Calculated properties

r²SCAN run on yttrium iridium aluminum silicide (Y2Ir3AlSi4) (space group P-4m2) finished: N(EF) with SOC = 0.46 per eV per atom, cohesive energy Ec including the spin-orbit interaction = 5.94 eV/atom
r²SCAN run on Li-Cd-Sn compound Li4Cd2Sn (space group R-3m) finished: N(EF) with SOC = 0.21 per eV per atom
r²SCAN run on Ba-Mg-Pt-In compound BaMg2PtIn (space group I4mm) finished: N(EF) with SOC = 0.65 per eV per atom
r²SCAN run on Ru-Au-Al compound RuAuAl2 (space group Cmmm) finished: N(EF) with SOC = 0.33 per eV per atom
r²SCAN run on Ca-Pt-Zn compound Ca4Pt2Zn3 (space group C2/m) finished: N(EF) with SOC = 0.47 per eV per atom, cohesive energy Ec including the spin-orbit interaction = 3.16 eV/atom
r²SCAN run on Pd-Pt-Ag compound Pd3PtAg4 (space group Immm) finished: N(EF) with SOC = 0.47 per eV per atom
r2SCAN+rVV10 run on manganese zirconium telluride (Mn2ZrTe4) (space group C2/m) finished: N(EF) with SOC = 0.06 per eV per atom
r²SCAN run on Ta3NbZn8 (space group P3m1) finished: N(EF) with SOC = 0.33 per eV per atom, cohesive energy Ec including the spin-orbit interaction = 3.56 eV/atom
r²SCAN run on Sc-Ir-Pd-Ga compound ScIrPdGa (space group I-4m2) finished: N(EF) with SOC = 0.26 per eV per atom
r²SCAN run on Cd1 Cu2 S1 Se3 Sn1 (space group Cm) finished: N(EF) with SOC = 0.011 per eV per atom
r²SCAN run on Pd-In-Bi compound Pd8InBi2 (space group Immm) finished: N(EF) with SOC = 0.33 per eV per atom
r²SCAN run on Sr-Au-Sn compound Sr3Au6Sn5 (space group Pmmn) finished: N(EF) with SOC = 0.37 per eV per atom
r2SCAN+rVV10 run on USe2Cl (space group Cmcm) finished: N(EF) with SOC = 0.41 per eV per atom
r²SCAN run on Au-Ga-Sn compound Au4Ga3Sn (space group Pmm2) finished: N(EF) with SOC = 0.28 per eV per atom
r²SCAN run on Ba2Sn6Bi (space group P-3m1) finished: N(EF) with SOC = 0.49 per eV per atom
r2SCAN+rVV10 run on Sr-Bi compound Sr3Bi5 (space group Fdd2) finished: N(EF) with SOC = 0.47 per eV per atom
r²SCAN run on silver tin selenide (AgSn2Se3) (space group Immm) finished: N(EF) with SOC = 0.35 per eV per atom
r²SCAN run on scandium rhodium iridium boride (Sc2Rh3Ir3B4) (space group P2/m) finished: N(EF) with SOC = 0.28 per eV per atom, cohesive energy Ec including the spin-orbit interaction = 6.34 eV/atom
r²SCAN run on La-Mg-Pt-Ga compound LaMg2PtGa (space group I4mm) finished: N(EF) with SOC = 0.62 per eV per atom
r²SCAN run on CoIr2Pd (space group R-3m) finished: N(EF) with SOC = 1.16 per eV per atom
r²SCAN run on Ba-In-Sn compound Ba3In3Sn8 (space group Immm) finished: N(EF) with SOC = 0.38 per eV per atom
r²SCAN run on Pt-Zn-Al compound Pt4ZnAl3 (space group I4/mmm) finished: N(EF) with SOC = 0.29 per eV per atom, cohesive energy Ec including the spin-orbit interaction = 4.99 eV/atom
r²SCAN run on scandium cobalt antimonide (ScCo2Sb) (space group Fm-3m) finished: N(EF) with SOC = 0.16 per eV per atom
r²SCAN run on TaNb2Fe (space group I4/mmm) finished: N(EF) with SOC = 0.71 per eV per atom, cohesive energy Ec including the spin-orbit interaction = 6.18 eV/atom